Computed values

## Ag2SeF6 in P42/mnm, No. 136
r2SCAN results
nearest neighbours (Se–F): 1.94 Å
nearest neighbours (Ag–F): 2.40 Å

## Y3Si in Pnma, No. 62, (121) surface
r2SCAN results
work function: 2.81 eV

## half-Heusler TiRhSb in F-43m, (111) surface, ending in Sb over Rh, from the bulk band edges
HSE06 results
surface ionization energy: 4.96 eV

## YMnF7 in P21/c, No. 14
r2SCAN+U results
hole mass (at 16° from the normal to the ab plane): 29 m_e